formula, space group, theory, formation energy [eV per atom], observed
intermetallic Ti2CrCo, P4/mmm, DFT (r2SCAN), -0.2, -
1T-germanium(II) iodide, -, optB86b-vdW, -0.3, formation enthalpy -92 kJ/mol (298 K)